First-principles data

We ran r2SCAN+U on CaNpP2O8 (space group C2) and found that its net magnetic moment μ is 0.25 μ_B/atom. When In5Rh2Ti4 (space group P2/m) is calculated with r²SCAN, the Ti 3d projected DOS at the Fermi level (states/eV per Ti atom) is 0.65, the Rh 4d projected DOS at the Fermi level (states/eV per Rh atom) is 0.34, the In 5s projected DOS at the Fermi level (states/eV per In atom) is 0.019 and the In 5p projected DOS at the Fermi level (states/eV per In atom) is 0.13. When Fe3Zn4 (space group P63/m) is calculated with r²SCAN, the density of states at the Fermi level is 0.35 per eV per atom. We ran r²SCAN on Ga3Ag8 (space group C2/m) and found that its ρλ product along the least favorable axis is 14.2 ×10⁻¹⁶ Ω m². When Rh2CuSn2 (space group Pmma) is calculated with r2SCAN+rVV10, the ρ is 9.90 g cm⁻³, the energy relative to the most stable decomposition products is 29 meV/atom, the cohesion energy is 4.88 eV atom⁻¹ and the density of states at the Fermi energy is 0.44 per eV per atom. We ran r²SCAN on TaNb3Ga2C2 (space group P3m1) and found that its imaginary part of the interband dielectric function at 3 eV is 19 and its imaginary part of the interband dielectric function at 5 eV is 11. When trigonal La2O3 (0001) with an orthorhombic Ta3N5 (001) overlayer is calculated with r2SCAN+rVV10 with HSE06 band edges, the barrier height for holes going from Ta3N5 to La2O3 is 1.10 eV and the barrier height for electrons going from La2O3 to Ta3N5 is -1.94 eV. When AuTaZr (space group P4/nmm) is calculated with r²SCAN, the elastic stiffness C11 is 210 GPa, the elastic stiffness C12 is 122 GPa, the elastic stiffness C13 is 129 GPa, the elastic stiffness C33 is 238 GPa, the elastic stiffness C44 is 66.3 GPa and the elastic stiffness C66 is 81.2 GPa. When ZnCa2P2 (space group P2_1/c) is calculated with r²SCAN, the volume is 21.9 Å³ per atom. When BiZn2O6P (space group Pnma) is calculated with r²SCAN, the Bi-projected ⟨ω_ph⟩ is 114 1/cm, the Zn-projected ⟨ω_ph⟩ is 179 1/cm, the P-projected ⟨ω_ph⟩ is 633 1/cm and the O-projected ⟨ω_ph⟩ is 466 1/cm. We ran r2SCAN+rVV10 on OsRbCl6 (space group R-3m) and found that its hole effective mass m_h* in the (001) plane is 6.3 m_e and its hole effective mass along the c axis is 21 m_e. We ran r²SCAN on Hf2Ti3TaN6 (space group C2/m) and found that its imaginary part of the interband dielectric function at 0.5 eV is 90, its imaginary part of the interband dielectric function at 0.75 eV is 32, its imaginary part of the interband dielectric function at 1 eV is 16, its imaginary part of the interband dielectric function at 1.25 eV is 8.9, its imaginary part of the interband dielectric function at 1.5 eV is 5.7 and its imaginary part of the interband dielectric function at 2 eV is 3.2. We ran HSE on ScRuGa (space group P-62m) and found that its electronic DOS in a window of about ±0.2 eV centered on the Fermi energy is 0.338 states/eV per atom. When YErO2Br2 (space group P4mm) is calculated with r2SCAN+rVV10 shifted to the HSE06 gap, the long-wavelength limit of the optical refractive index n_∞ is 1.98, the clamped-ion dielectric permittivity ε(∞) is 3.93, the n at 589 nm is 2.02, the birefringence Δn at long wavelengths is 0.095, the birefringence at 589 nm is 0.103 and the Abbe no. is 38. When Ti2Ni2Pt (space group I4/mmm) is calculated with r²SCAN, the net magnetic moment μ is 0.00 μ_B/atom. When Mn2IBr3 (space group P-3m1) is calculated with r2SCAN+U+rVV10, the Weiss temperature is 5.5 K. We ran r2SCAN+U on CrFeY2O6 (space group P2_1/c) (calculated at 300 K) and found that its third-order anharmonic force in classically sampled thermal configurations as a percent of the harmonic force is 14, its four-phonon scattering as a percentage of all scattering of heat-carrying phonons is 7 and its coherences' conductivity κ_C as a percentage of total lattice thermal conductivity is 7. We ran r²SCAN on LaCu2O4 (space group C2/c) and found that its La-projected ⟨ω_ph⟩ is 137 1/cm, its Cu-projected ⟨ω_ph⟩ is 244 1/cm and its O-projected ⟨ω_ph⟩ is 413 1/cm. We ran r2SCAN+rVV10 on Ba4GeSI2 (space group P2/m) and found that its density of states at the Fermi level is 0.062 per eV per atom. When the (11-23) surface of HfTaAs2 (space group P-6m2) is calculated with r2SCAN+rVV10, the surface energy per unit area is 1.99 J/m². We ran r²SCAN on ordered W0.4Mo0.6 (space group Fmmm) and found that its cell length a is 4.462 Å, its unit-cell parameter b is 4.468 Å, its c is 15.80 Å, its ρ is 13.82 g cm⁻³, its mean nearest-neighbour distance is 2.734 Å and its average distance between W and its 8 nearest neighbours is 2.735 Å. We ran PET-OMAD-S (machine-learned potential) on CdAg2SiTe4 (space group I-42m) and found that its formation energy is -0.10 eV atom⁻¹. We ran HSE on Al2Ga2NP3 (space group C2) and found that its formation energy is -0.61 eV atom⁻¹. When PdAg3Br8 (space group R-3m) is calculated with r²SCAN, the site-averaged Ag spin moment (incl. induced contributions) is 0.22 μB.